Compound & Symmetry & Case & Method & Remark & Result \\
\hline
Sr11P10 & I4/mmm & - & r2SCAN+rVV10 & - & density of states at the Fermi energy 0.31 per eV per atom \\
chromium vanadate & P2/c, No. 13 & - & r2SCAN+U & - & ρ_calc 4.81 g/cc; energy above the lowest-energy combination of other phases 46 meV atom⁻¹ \\
N₂O₈SnSr & C2/m, No. 12 & - & DFT (r2SCAN) & - & atomic volume 11.7 Å3/atom \\
Si₂Ta₂Zr & P4/mbm, No. 127 & - & r2SCAN+SOC & - & formation energy -0.68 eV atom⁻¹ \\
MgO₄PtZn & Imma, No. 74 & - & DFT (r2SCAN) & - & specific heat at constant volume at 298 K 0.368 kJ/(kg K) \\
C₂Hf₃In₂Zr & P3̄m1, No. 164 & - & MS-PBEl & doubtful: it includes the strain energy of another functional's geometry & formation energy -0.78 eV atom⁻¹ \\
Ac2CuO4 & I4/mmm & - & r2SCAN shifted to the HSE06 gap & - & long-wavelength refractive index 2.16; ε_inf 4.67; refractive index at 589 nm 2.25; Δn (long-wavelength limit) 0.241; birefringence value (Δn) at λ = 589 nm 0.332; Abbe number (νd) 15 \\
AlGaTi₆ & P6̄m2, No. 187 & - & DFT (r2SCAN) & - & avg. Bader vol. (Ti) 14.4 Å³; avg. Bader vol. (Ga) 22.6 Å³; avg. Bader vol. (Al) 22.0 Å³ \\
lithium monophosphide & P2₁/c, No. 14 & - & DFT (r2SCAN) & without LO-TO splitting & highest-frequency Γ mode without LO–TO splitting 428 cm^-1 \\
MgTi2N3 & P-3m1 & - & DFT (r2SCAN) & - & ρ_calc 4.65 g/cc; energy above the lowest-energy combination of other phases -1 meV atom⁻¹; atomisation energy per atom 5.94 eV atom⁻¹; density of states at the Fermi level 0.25 per eV per atom \\
IrNb₃O₁₂Rb₂ & R3̄m, No. 166 & - & DFT (r2SCAN) & - & avg. Bader vol. (Rb) 30.0 Å³; avg. Bader vol. (Ir) 10.0 Å³; avg. Bader vol. (Nb) 8.9 Å³; avg. Bader vol. (O) 15.2 Å³ \\
Tl2MgCoF6 & Fm-3m & - & r2SCAN+U shifted to the HSE06 gap & - & direct absorption edge (α = 10 μm⁻¹) 5.76 eV; direct-transition absorption coefficient α(589 nm) 0.00 per μm; ideal PCE at 0.5 μm absorber thickness (direct transitions only) 0.0 % \\
BiGaO₃ & R3c, No. 161 & - & DFT (r2SCAN) & signs depend on the cell's orientation & piezoelectric matrix element e15 (stress-charge form) 3.27 C m⁻²; piezoelectric matrix element e22 (stress-charge form) 1.59 C m⁻²; piezoelectric matrix element e31 (stress-charge form) 2.72 C m⁻²; piezoelectric matrix element e33 (stress-charge form) 3.49 C m⁻² \\
Ni₃Zn₂ & R3̄m, No. 166 & - & DFT (r2SCAN) & - & plasma frequency 5.11 eV; rms band velocity at the Fermi level 4.21 ×10⁵ m/s; electrical resistivity times electron MFP 8.30 ×10⁻¹⁶ Ω m²; ħω_p,min 4.83 eV; largest principal plasma frequency 5.25 eV; ρλ along the most favorable axis 8.27 ×10⁻¹⁶ Ω m² \\
Al₂Se₂SrTe₂ & Cccm, No. 66 & calculated at 600 K & r2SCAN+rVV10 & - & median speed of heat-carrying phonons along the highest-κ direction 1.5 km/s; median lifetime of the phonons responsible for heat conduction along the easiest heat-flow direction 2.2 ps \\
Au₅W & Cmmm, No. 65 & - & hybrid DFT (HSE06) & - & min. optical phonon freq. at Γ (imag. as negative) 58.13 cm^-1 \\
NbPdTe₂ & P2₁/c, No. 14 & - & r2SCAN+rVV10 & - & average QTAIM charge of Pd -0.51 e; average QTAIM charge of Nb 1.21 e; average QTAIM charge of Te -0.35 e \\
TlCeP2S7 & P21/c & - & r2SCAN+rVV10 shifted to the HSE06 gap & - & direct absorption edge (α = 1 μm⁻¹) 3.35 eV; calculated onset–gap separation (E_onset − E_gap) 0.02 eV; direct absorption edge (α = 10 μm⁻¹) 5.44 eV; direct-transition absorption coefficient α(589 nm) 0.00 per μm; ideal PCE at 0.5 μm absorber thickness (direct transitions only) 0.5 % \\
amorphous As45In15Se40 & - & - & r2SCAN with HSE06's shift & a learned potential made the glass & refractive index at 1550 nm 3.278 \\
barium tellurite & P2₁/m, No. 11 & - & DFT (r2SCAN) & - & occupation n_2p per O atom 5.1; occupied O 2p band center relative to the valence band maximum -2.11 eV \\
Sc2GeN & P63/mmc & interstitial H & DFT (r2SCAN) & - & change in the cell's net magnetic moment due to a single hydrogen interstitial 0.00 Bohr magnetons \\
Ta2NbRh & P4/mmm & - & DFT (r2SCAN) & - & Im ε_inter at ħω = 3 eV 15; Im ε_inter at ħω = 5 eV 15 \\
AuCsTe₃U & Cmcm, No. 63 & (010) in-plane biaxial strain of +1.2% & v2-sregTM & - & electronic density of states near the Fermi level (within about 0.4 eV) 0.442 states/eV per atom; spin polarisation in the vicinity of the Fermi level 95.50 %; highest spin moment of any atom 2.186 Bohr magnetons \\
triclinic samarium borate & - & europium substitutional on samarium, 2i, frac. coords. 0.44 0.22 0.81, growth conditions minimizing the defect's E_form & r2SCAN with HSE06 band edges & - & formation energy with the Fermi level at midgap 0.03 eV \\